Crystal, Space group, Method, Result
orthorhombic Mg2GaO2(BO3), Pbam, DFT-r2SCAN, conventional cell volume (Z = 4) 335.5 Å³; volume per atom 9.320 Å³
cotunnite-type thorium(IV) sulfide, -, "PET-OMat (a learned potential that was trained on PBE), at its own relaxed structure and not DFT's", conventional cell volume 270.6 Å³; number of atoms in the cell 12
rhombohedral ordered AlP0.5As0.5, R3m, DFT-PBE, "conventional cell volume (hexagonal axes, 12 atoms) 266.6 Å³"
hexagonal GdMgIn, P-62m, DFT-r2SCAN, conventional cell volume (9 atoms) 233.5 Å³; volume per atom 25.95 Å³
LaFe2C2, I4/mmm, DFT-PBEsol, conventional cell volume (10 atoms) 120.1 Å³; volume per atom 12.01 Å³
palmierite-type Ba3P2O8, -, DFT-r2SCAN, conventional cell volume (hexagonal axes) 574.5 Å³; number of atoms in the cell 39; volume per atom 14.73 Å³
orthorhombic LiMoCo2B8, Amm2, DFT-r2SCAN, conventional cell volume 191.8 Å³; number of formula units Z 2; volume per atom 7.990 Å³
rhombohedral CdGa12P12S, R3, r²SCANh, "conventional cell volume (hexagonal axes, 78 atoms) 1601 Å³"
monoclinic Tl2BiInS4, P2/m, DFT-r2SCAN, conventional cell volume 206.8 Å³; number of atoms in the cell 8
monoclinic Ca2CoFeO6, P2_1/c, r²SCAN+U, conventional cell volume 212.4 Å³; number of formula units Z 2
Sm3IrO7, Pm, DFT-r2SCAN, conventional cell volume (22 atoms) 299.0 Å³
fcc copper, -, DFT-PBE, conventional cell volume 47.91 Å³; number of atoms in the cell 4